Simulation summary

CoRh$_3$Al$_{10}$ (space group P6$_3$/mmc)
functional: r2SCAN
unit cell volume: 409.6 Å³
number of atoms in the cell: 28

Mg$_3$GeZn$_3$O$_7$ (space group R3m)
functional: r2SCAN
unit cell volume (hexagonal axes): 519.8 Å³
number of formula units Z: 3
volume per atom: 12.38 Å³

Mg$_3$Ca (space group I4/mmm)
functional: vdW-DF-cx
unit cell volume: 428.1 Å³
number of formula units Z: 4

W8TcSi (space group P4mm)
functional: r2SCAN
unit cell volume (10 atoms): 153.5 Å³

Sr$_2$HfTiO$_6$ (space group I4/m)
functional: LDA+U
unit cell volume: 246.8 Å³
number of atoms in the cell: 20

Ba$_2$CuBr$_6$ (space group I4/mmm)
functional: OFR2
unit cell volume (18 atoms): 513.6 Å³

PbPd3O8 (space group Pm)
functional: r2SCAN
unit cell volume: 306.2 Å³
number of formula units Z: 2
volume per atom: 12.76 Å³

Ca3ZnON2 (space group P4/mmm)
functional: r2SCAN
unit cell volume (7 atoms): 106.9 Å³
volume per atom: 15.27 Å³

TiNi$_3$ (space group Fmmm)
functional: r2SCAN
unit cell volume (16 atoms): 183.3 Å³

Hf$_2$VAu (space group P4/mmm)
functional: TPSS
unit cell volume (4 atoms): 72.96 Å³

Sr$_4$CoFeN$_4$ (space group Cm)
functional: r2SCAN
unit cell volume (20 atoms): 361.2 Å³

InAl$_3$As$_2$P$_2$ (space group P3m1)
functional: PET-OMat-S (machine-learned potential)
unit cell volume: 188.1 Å³
number of formula units Z: 1
volume per atom: 23.52 Å³

Na$_2$YSbO$_4$ (space group P2/m)
functional: HSE06
unit cell volume: 112.1 Å³
number of formula units Z: 1

AgHg2InSe4 (space group I-42m)
functional: r2SCAN
unit cell volume (16 atoms): 461.0 Å³

BaSr$_3$O$_3$ (space group R3m)
functional: r2SCAN
unit cell volume (hexagonal axes): 581.5 Å³
number of atoms in the cell: 21
volume per atom: 27.69 Å³

Ni$_2$Al$_5$ (space group R-3m)
functional: PBE
unit cell volume (hexagonal axes): 299.8 Å³
number of formula units Z: 3

GaAl$_2$P$_3$ (space group Immm)
functional: HSE03
unit cell volume (Z = 2): 195.7 Å³
volume per atom: 16.31 Å³

NaBaZrBiO$_6$ (space group F-43m)
functional: PBE
unit cell volume: 605.1 Å³
number of formula units Z: 4

Li$_5$CuAs$_2$ (space group P-6m2)
functional: r2SCAN+rVV10
unit cell volume (Z = 1): 120.5 Å³

CsLi$_2$Sb (space group Pmmn)
functional: r2SCAN
unit cell volume (Z = 2): 256.3 Å³

CuAlTeS (space group Cc)
functional: r2SCAN
unit cell volume (Z = 4): 359.4 Å³
volume per atom: 22.46 Å³

NaCaBN$_2$ (space group I-4m2)
functional: LDA
unit cell volume: 169.1 Å³
number of atoms in the cell: 10

La$_2$InH (space group P4/nmm)
functional: LDA
unit cell volume (8 atoms): 194.4 Å³

Ge$_2$As$_2$Te$_5$ (space group P-3m1)
functional: r2SCAN+rVV10
unit cell volume: 249.4 Å³
number of atoms in the cell: 9